compound	symmetry	system	theory	remark	result
wurtzite AlN	P6_3mc	(0001) plane strained biaxially by +3%	MEAM (force field)	-	energy relative to the unstrained structure 17.46 meV atom⁻¹; mean in-plane stress σ_∥ (positive = tensile) 8.075 GPa
Na3OCl	Pm-3m	+1% biaxial strain in the (001) plane	PET-MAD-S 1.6 (machine-learned potential)	-	energy relative to the unstrained structure 0.917 meV atom⁻¹; mean in-plane stress σ_∥ (positive = tensile) 0.818 GPa
MgZnO2	P-6m2	-1% uniaxial strain along [1-100]	PET-OMat-S (machine-learned potential)	-	energy relative to the unstrained structure 0.343 meV atom⁻¹; axial stress under uniaxial loading (tensile positive) -0.959 GPa
zinc-blende AlP	F-43m	+1.6% (110) biaxial strain, out-of-plane dimension fixed	WC	-	energy relative to the unstrained structure 6.511 meV atom⁻¹; mean in-plane stress σ_∥ (positive = tensile) 3.155 GPa
In	I4/mmm	uniaxial strain ∥ [100]: -2.4%	MACE-MPA-0 (machine-learned potential)	doubtful	energy relative to the unstrained structure 0.456 meV atom⁻¹; axial stress under uniaxial loading (tensile positive) -0.245 GPa
NaCl-type YSe	-	(001) plane strained biaxially by +1%	PET-MAD-S 1.6 (machine-learned potential)	-	energy relative to the unstrained structure 2.960 meV atom⁻¹; mean in-plane stress σ_∥ (positive = tensile) 1.930 GPa
BeCdSSe	P3m1	-3.6% (0001) biaxial strain, out-of-plane dimension fixed	PBEsol+D3(BJ)	-	energy relative to the unstrained structure 24.56 meV atom⁻¹; mean in-plane stress σ_∥ (positive = tensile) -5.765 GPa
MgGeN2	P3m1	+3% (0001) biaxial strain, out-of-plane dimension fixed	PBE+D3	-	energy relative to the unstrained structure 20.93 meV atom⁻¹; mean in-plane stress σ_∥ (positive = tensile) 8.669 GPa
zinc-blende Si0.5Ge0.5	-	(001) plane strained biaxially by -1.6%	Tersoff (force field)	-	energy relative to the unstrained structure 5.330 meV atom⁻¹; mean in-plane stress σ_∥ (positive = tensile) -2.544 GPa
wurtzite GaN	P63mc	-2% uniaxial strain along [0001]	PBEsol	-	energy relative to the unstrained structure 5.000 meV atom⁻¹; axial stress under uniaxial loading (tensile positive) -6.992 GPa
rock-salt ScN	Fm-3m	uniaxial strain ∥ [001]: +1%	PET-OMAD-S (machine-learned potential)	-	energy relative to the unstrained structure 1.252 meV atom⁻¹; axial stress under uniaxial loading (tensile positive) 3.535 GPa
rock-salt PbSe	Fm-3m	+2.25% biaxial strain in the (001) plane, other dimensions held	GFN1-xTB (tight binding)	-	energy relative to the unstrained structure 22.28 meV atom⁻¹; mean in-plane stress σ_∥ (positive = tensile) 5.766 GPa
C	Fd-3m	+1.6% biaxial strain in the (001) plane, other dimensions held	PBEsol	doubtful	energy relative to the unstrained structure 10.28 meV atom⁻¹
ordered Ga0.5Al0.5N	R3m	uniaxial strain ∥ [1-100]: -0.5%	PET-OMAD-S+D3(BJ) (machine-learned potential)	-	energy relative to the unstrained structure 0.245 meV atom⁻¹; axial stress under uniaxial loading (tensile positive) -1.443 GPa
ScBi2FeO6	R3	(0001) plane strained biaxially by +0.75%	PET-OMat-S (machine-learned potential)	not the ground state	energy relative to the unstrained structure 1.341 meV atom⁻¹; mean in-plane stress σ_∥ (positive = tensile) 2.054 GPa
ZrWGa6	C2/m	+2% (010) biaxial strain, out-of-plane dimension fixed	MACE-MPA-0 (machine-learned potential)	-	energy relative to the unstrained structure 8.660 meV atom⁻¹; mean in-plane stress σ_∥ (positive = tensile) 4.054 GPa